Calculated properties

| compound | symmetry | functional | remark | pressure coefficient of the highest-frequency mode [cm-1/GPa] | mode Grüneisen parameter of the highest-frequency phonon | min. Grüneisen γ (modes ≥ 50 cm-1) | B [GPa] |
|---|---|---|---|---|---|---|---|
| Cr₅Si₃ | I4/mcm, no. 140 | r2SCAN | In frozen waves, with the same functional and other k-points, the mode nearest to the one at 97 cm⁻¹ lies at 126, so that frequency is doubtful | 7.2 | 1.80 | 0.95 | 140 |
| CuMgP | Pnma, no. 62 | r2SCAN | - | 4.7 | 1.40 | 1.09 | 101 |
| Al₈ZrC₇ | R3̄m, no. 166 | r2SCAN | - | 5.7 | 1.16 | 0.67 | 179 |
| quadruple perovskite Fe₄Cu₃SmO₁₂ | - | r2SCAN+U | - | 4.2 | 1.48 | 0.2 | 210 |
| Heusler MnCo₂Sb | - | r2SCAN | - | 2.8 | 2.14 | 2.05 | 181 |
| Ba₅PN₅ | C2/m, no. 12 | r2SCAN | - | 13.5 | 0.55 | 0.08 | 33 |
| TiK₂F₆ | P3̄m1, no. 164 | r2SCAN | - | 6.0 | 0.34 | -0.08 | 34 |
| NiSO₄ | Cmcm, no. 63 | r2SCAN+U | - | 4.1 | 0.29 | 0.12 | 88 |
| G-phase Ni₁₆Hf₆Si₇ | - | r2SCAN | - | 3.8 | 1.94 | 1.5 | 214 |
| Ga₈CoY₂ | P4/mmm, no. 123 | r2SCAN | - | 5.5 | 1.89 | 0.94 | 85 |
| Sn₂Ca₃O₇ | Cmc2₁, no. 36 | r2SCAN | - | 6.7 | 1.37 | 0.5 | 147 |